r²SCAN+rVV10 gives TaN (100)/1L-phosphorene (remark: the sheet didn't stay whole) a spacing of 2.50 Å, a work function of the contact of 3.11 eV and a change of vacuum level on adding the sheet of 1.22 eV.
r²SCAN+rVV10 predicts that a film of Ta (110) on In2O3 (01−12) (corundum type) (remark: the interface didn't stay intact) has a spacing of 1.14 Å.
r²SCAN+rVV10 predicts that a film of Mo (110) on CuAl2-type Ni2B (101) has a spacing of 1.79 Å.
r²SCAN+rVV10 predicts that a film of TiN (001) on wurtzite-type ZnO (11−20) has a spacing of 2.03 Å.
r²SCAN+rVV10 predicts that a film of Sb (0001) on Ca-terminated orthorhombic perovskite-type CaTiO3 (010) has a spacing of 3.20 Å.
r²SCAN+rVV10 predicts that a film of Sn (100) on rhombohedral trifluoride-type AlF3 (10−10) has a spacing of 2.92 Å.
r²SCAN+rVV10 gives a film of Pd (111) on anti-CdI2-type Ta2C (01−11) a spacing of 2.08 Å.
r²SCAN+rVV10 predicts that Ag(001) on NaTaO3(010) (orthorhombic perovskite structure) has a spacing of 2.22 Å.
r²SCAN+rVV10 gives Cu3Au(111) on LaOBr(001) (matlockite structure) a spacing of 2.95 Å.
r²SCAN+rVV10 gives a film of Cu (111) on paratellurite-type TeO2 (101) a spacing of 2.02 Å.
r²SCAN+rVV10 gives CoAl(110) on ZrO2(001) (baddeleyite structure) a spacing of 1.31 Å.
r²SCAN+rVV10 predicts that a film of Rh (001) on TiO2 (101) (rutile type) has a spacing of 1.57 Å.
r²SCAN+rVV10 gives a film of Ni (001) on pseudobrookite-type Ta3N5 (011) a spacing of 0.81 Å.
r²SCAN+rVV10 predicts that Bi(0001) on HfC(110) (rock salt structure) has a spacing of 1.89 Å.
r²SCAN+rVV10 predicts that a film of Hf (0001) on SiC (11−20) (4H type) has a spacing of 1.96 Å.
r²SCAN+rVV10 gives a film of TiN (001) on Si3N4 (0001) (α-silicon nitride type) a spacing of 2.13 Å.
r²SCAN+rVV10 predicts that a film of Cu (111) on rock salt-type ScN (001) has a spacing of 2.34 Å.
r²SCAN+rVV10 predicts that a film of Al (001) on rhombohedral trifluoride-type AlF3 (01−12) has a spacing of 1.77 Å.
r²SCAN+rVV10 predicts that a film of Ni (111) on rhombohedral perovskite-type LaAlO3 (10−14) has a spacing of 1.58 Å.
r²SCAN+rVV10 gives a film of TiN (001) on aluminium diboride-type YB2 (10−11) a spacing of 2.43 Å.
r²SCAN+rVV10 gives a film of Ag (001) on berlinite-type AlPO4 (10−12) a spacing of 2.22 Å.